rev-vdW-DF2 gives HfZrTiSe4S2 [Cm] (remark: doubtful: it includes the strain energy of another functional's geometry) a mixing energy relative to HfZrTiS6 and HfZrTiSe6 in the Cm structure of -4.642 meV per atom.